BaMn(CO<sub>3</sub>)F<sub>2</sub> [P6<sub>3</sub>/m, No. 176] was studied in HSE06, where its electronic permittivity equals 2.73, its refractive index equals 1.65, its birefringence equals 0.102, its reflectance below the gap equals 0.061 and its electronic polarisability equals 9.02 Å³ per formula unit.